* GaBiIn2S6 in #8: r2SCAN+rVV10 computed band-gap energy 1.66 eV
* BeHg4Se5 in #82, +1% (001) biaxial strain: r2SCAN+D3(BJ) (remark: doubtful: the gap is so narrow that the bands may be crossed or inverted) computed band-gap energy 0.10 eV